Simulation summary

tetragonal GaPdMg2Ba (P4/mmm) by DFT-r2SCAN -> interband ε2 (3 eV) 12, interband ε2 (5 eV) 3.8
monoclinic ZnAgRhLa2 (P2_1/m) by DFT-r2SCAN -> interband ε2 (0.5 eV) 97, interband ε2 (0.75 eV) 59, interband ε2 (1 eV) 40, interband ε2 (1.25 eV) 27, interband ε2 (1.5 eV) 21, interband ε2 (2 eV) 15
orthorhombic Ru6HfCaB4 (Pmmm) by DFT-r2SCAN -> interband ε2 (0.5 eV) 70, interband ε2 (0.75 eV) 60, interband ε2 (1 eV) 57, interband ε2 (1.25 eV) 34, interband ε2 (1.5 eV) 18, interband ε2 (2 eV) 12
hexagonal Sn3In6Ba2 (P-62m) by DFT-r2SCAN -> interband ε2 (3 eV) 13, interband ε2 (5 eV) 3.1
Y3Pd12Ag (P4/mmm) by DFT-r2SCAN -> interband ε2 (3 eV) 19, interband ε2 (5 eV) 8.3
monoclinic NiSr2As2 (C2/m) by DFT-r2SCAN -> interband ε2 (0.5 eV) 14, interband ε2 (0.75 eV) 8.4, interband ε2 (1 eV) 3.8, interband ε2 (1.25 eV) 5.2, interband ε2 (1.5 eV) 12, interband ε2 (2 eV) 12
Mg3Ag5 (Cmmm) by DFT-r2SCAN -> interband ε2 (3 eV) 4.5, interband ε2 (5 eV) 3.0
TiNbB2 (Amm2) by DFT-r2SCAN -> interband ε2 (0.5 eV) 15, interband ε2 (0.75 eV) 15, interband ε2 (1 eV) 18, interband ε2 (1.25 eV) 20, interband ε2 (1.5 eV) 22, interband ε2 (2 eV) 20
ZnGa6Sn (P4/mmm) by DFT-r2SCAN -> interband ε2 (0.5 eV) 172, interband ε2 (0.75 eV) 101, interband ε2 (1 eV) 65, interband ε2 (1.25 eV) 57, interband ε2 (1.5 eV) 46, interband ε2 (2 eV) 18
hexagonal Hf3GeC2 (P6_3/mmc) by DFT-r2SCAN -> interband ε2 (0.5 eV) 24, interband ε2 (0.75 eV) 18, interband ε2 (1 eV) 19, interband ε2 (1.25 eV) 19, interband ε2 (1.5 eV) 21, interband ε2 (2 eV) 21
orthorhombic Al5CuPtBa (Imm2) by DFT-r2SCAN -> interband ε2 (0.5 eV) 36, interband ε2 (0.75 eV) 36, interband ε2 (1 eV) 25, interband ε2 (1.25 eV) 27, interband ε2 (1.5 eV) 23, interband ε2 (2 eV) 22
orthorhombic Cu3PtLa3 (Imm2) by DFT-r2SCAN -> interband ε2 (3 eV) 10, interband ε2 (5 eV) 5.5